Computed values

| compound | symmetry | system | functional | result |
|---|---|---|---|---|
| C16H16N2O | No. 4 | - | r2SCAN+rVV10 | C 2p electron count per atom (filled states) 2.8; carbon 2p band centre (filled states only, valence band top at zero) -4.32 eV; H 1s electron count per atom (filled states) 0.7; hydrogen 1s band centre (filled states only, valence band top at zero) -5.37 eV; O 2p electron count per atom (filled states) 4.7; oxygen 2p band centre (filled states only, valence band top at zero) -2.57 eV |
| VNiGa | No. 194 | - | PET-OMat-S (machine-learned potential) | C44 56.03 GPa; ν (Hill average) 0.310; longitudinal wave velocity of the polycrystalline aggregate 5.800 km/s; polycrystalline shear wave velocity 3.046 km/s; Debye temperature from elastic constants 433.6 K |
| IrSiSe | No. 14 | interstitial H | r2SCAN, against HSE06's band edges | donor transition level below the conduction band minimum 0.34 eV; energy of the defect's acceptor level (E_VBM = 0) 1.28 eV; energy separation between the deepest defect level and the nearest band edge 0.34 eV; formation energy of H_i⁺ at the VBM 0.78 eV |
| Zr3Au4Ge2 | P-62m | - | DFT-r2SCAN | Ge 4p electron count per atom (filled states) 3.2; barycentre of the filled part of the Ge 4p band referenced to the Fermi energy -3.81 eV |